DFT results

Within r2SCAN, Ag2Ba3Si2 [C2/m] is found to have a Si–Si nearest-neighbor distance of 2.41 Å, an Ag–Si nearest-neighbor distance of 2.64 Å and a Ba–Ag nearest-neighbor distance of 3.36 Å.

GaZr3N [Cmcm] was studied in r2SCAN, where its phonon energy at 50% accumulation of the 77 K electrical resistivity equals 18 meV.

CoBaCl4 [I41/amd] was studied in r2SCAN+U+rVV10, where its Co–Cl nearest-neighbor distance equals 2.27 Å and its Ba–Cl nearest-neighbor distance equals 3.10 Å.

NiNb4 [Fmmm] (under 12 GPa pressure) was studied in vdW-DF2, where its average DOS within approximately ±0.2 eV of the Fermi level equals 1.036 states/eV per atom.